Computed values

formula & space group & system & method & remark & result \\
\hline
AsGa$_{4}$Sb$_{3}$ & I$\bar{4}$2m, tetragonal & As-on-Ga antisite & r2SCAN+rVV10 with HSE06 band edges & further charges may be stable & no. of unpaired electrons for defect charge +2 0.00; no. of unpaired electrons for defect charge +1 1; no. of unpaired electrons for defect charge 0 0.00 \\
Al$_{5}$As$_{2}$N$_{3}$ & C2, monoclinic & - & HSE06 hybrid DFT & doubtful & hole effective mass (harmonic mean over directions) 1.209 mₑ \\
Ba$_{4}$Ag$_{2}$N (barium silver nitride) & P2$_{1}$/m, monoclinic & - & r2SCAN meta-GGA & - & V$_{zz}$(N) -0.23 ×10²¹ V/m²; η of the EFG at N 0.07; abs(C$_{Q}$) for N 0.116 MHz; highest zero-field quadrupole resonance frequency of the N nuclei 0.089 MHz \\
Sn$_{33.33}$O$_{66.67}$ glass & - & Cl in an interstitial position, site average & HSE06 hybrid DFT & this method failed its lab check; a learned potential made the glass & Hubbard correlation energy U_eff of the center with charge 0 -0.68 eV \\
CsNaSnBr$_{6}$ (cesium sodium tin bromide) & P312, trigonal & - & r2SCAN+rVV10 & - & energy above the ground-state hull 78 meV/atom; cohesive energy per atom 2.85 eV/atom; theoretical density 3.54 g/cm^3; formation energy per atom including spin-orbit coupling -1.261 eV/atom \\
ClLi$_{2}$ORb & P4/mmm, tetragonal & - & GGA-PBEsol & - & mean atomic volume 19.4 Å3/atom \\
layered LiNbO$_{2}$ & - & CB electrons & HSE06 + SOC & - & thermopower at 900 K for a doping level of 1e+18 cm⁻³ -843 μV K⁻¹; thermopower at 900 K for a doping level of 1e+19 cm⁻³ -645 μV K⁻¹; thermopower at 900 K for a doping level of 1e+20 cm⁻³ -448 μV K⁻¹; thermopower at 900 K for a doping level of 1e+21 cm⁻³ -255 μV K⁻¹ \\
TiSnO4 & I41md & neutral Sn vacancy, Sn-rich & r2SCAN meta-GGA & - & defect formation energy (no ionic relaxation) 13.06 eV; Δμ$_{tot}$ 2 μB \\